According to DFT-PBEsol, Cd2 Hg2 S2 Se3 Zn1 [Cm] has a unit cell volume of 514.3 Å³ and a number of atoms in the cell of 20.
At the r²SCAN+rVV10 level, PdReS4 [Imma] shows a volume of the conventional unit cell (Z = 4) of 462.6 Å³ and a volume per atom of 19.27 Å³.
According to DFT-PBEsol, Al1 Ga1 In2 Se6 [R3] has a volume of the unit cell (hexagonal axes) of 692.3 Å³ and a number of formula units Z of 3.
At the DFT-PBEsol level, Ba2 O6 Sn1 Ti1 [Fm-3m] shows a cell volume V of 534.7 Å³ and a number of atoms in the cell of 40.
According to DFT-PBEsol, Co2 Ge3 Si1 Zr5 [P3m1] has a unit cell volume (Z = 1) of 199.7 Å³.
At the r²SCAN+rVV10 level, Cr2 K3 Te6 U1 [C2/m] shows a conventional cell volume of 757.4 Å³, a number of atoms in the cell of 24 and a volume per atom of 31.56 Å³.
At the PET-OMAD-S (machine-learned potential) level, Sc4InN5 [I4/mmm] shows a cell volume of 228.9 Å³ and a number of formula units Z of 2.
According to DFT-r2SCAN, NaScSi2O6 pyroxene has a unit cell volume of 456.0 Å³ and a number of formula units Z of 4.
At the DFT-r2SCAN level, B1 O5 Ru1 Y1 [P-1] shows a unit-cell volume of 167.2 Å³ and a number of atoms in the cell of 16.
According to DFT (LDA), Ag1 Al1 S1 Se1 [Cc] has a volume of the unit cell of 346.5 Å³ and a number of formula units Z of 4.
At the DFT-PBEsol level, Br4 Cl2 Na1 Te1 Tl1 [C2] shows a unit-cell volume (Z = 2) of 611.8 Å³.
At the r²SCAN+U level, Cu1 Fe1 O3 [R-3] shows a unit cell volume (hexagonal axes, 30 atoms) of 293.4 Å³.
At the N12 level, Ca1 P1 Y2 [R-3m] shows a unit cell volume (hexagonal axes) of 363.3 Å³ and a number of atoms in the cell of 12.
At the r²SCAN+D4 level, Ag1 Sc1 Se2 [R-3m] shows a volume of the conventional unit cell (hexagonal axes) of 260.8 Å³ and a number of formula units Z of 3.
At the r²SCAN+rVV10 level, S3Cl2 [C2/c] shows a unit cell volume of 521.8 Å³ and a number of atoms in the cell of 20.
According to EAM (force field), Ag1 Ni4 Zr1 [F-43m] has a unit cell volume (Z = 4) of 318.6 Å³.
At the DFT-HSE06 level, Cu8Ni4In3Sn [I4mm] shows a unit cell volume of 438.7 Å³, a number of atoms in the cell of 32 and a volume per atom of 13.71 Å³.
At the r²SCAN+rVV10+SOC level, SrPdAl3 [I4mm] shows a volume of the unit cell (Z = 2) of 207.3 Å³.
According to SevenNet-l3i5 (machine-learned potential), Mg4 O9 Ta2 [P63/m] has a cell volume V of 343.7 Å³, a number of formula units Z of 2 and a volume per atom of 11.46 Å³.
According to PET-MAD-S 1.6 (machine-learned potential), Au1 Cu4 Sn1 [F-43m] has a unit-cell volume (Z = 4) of 339.8 Å³.
According to GFN1-xTB (tight binding), Bi4 Se5 Te1 [Cm] has a unit cell volume of 530.2 Å³ and a number of formula units Z of 2.
According to DFT-PBE, PbSrTi2O6 [Amm2] has a cell volume V of 252.8 Å³ and a number of atoms in the cell of 20.
According to optB88-vdW, S1 Se3 W2 [P-3m1] has a unit cell volume of 248.5 Å³, a number of atoms in the cell of 12 and a volume per atom of 20.71 Å³.
According to DFT-r2SCAN, Cr8 Fe3 S16 [I-42d] has a volume of the unit cell (Z = 4) of 1958 Å³ and a volume per atom of 18.13 Å³.
At the DFT-r2SCAN level, B1 Cu1 Li2 N2 [P-3m1] shows a unit cell volume (Z = 1) of 70.02 Å³.
According to DFT-r2SCAN, Co1 Pt1 Ru1 V1 [Pmmm] has a cell volume of 51.36 Å³, a number of formula units Z of 1 and a volume per atom of 12.84 Å³.
According to DFT-r2SCAN, Al3 Mg1 [P4/mmm] has a unit cell volume (4 atoms) of 69.40 Å³.
According to MS0, Cu1 Pt1 [P4/nmm] has a volume of the conventional unit cell (Z = 2) of 51.87 Å³.
According to DFT-r2SCAN, cesium auride oxide [P63/mmc] has a volume of the conventional unit cell of 377.8 Å³ and a number of atoms in the cell of 10.
According to DFT-r2SCAN, Pd3 Sb1 [I4/mmm] has a unit cell volume of 260.2 Å³, a number of atoms in the cell of 16 and a volume per atom of 16.26 Å³.
At the Tersoff (force field) level, Ge1 Si7 [Cm] shows a conventional cell volume (16 atoms) of 325.4 Å³ and a volume per atom of 20.33 Å³.
At the HSE03 level, thallous selenide [P-3m1] shows a volume of the conventional unit cell of 104.3 Å³ and a number of atoms in the cell of 3.